DFT results

[r2SCAN] BaCoIrCu in Cm (remark: another spin order may be lower): total magnetic moment = 1.80 μB/formula unit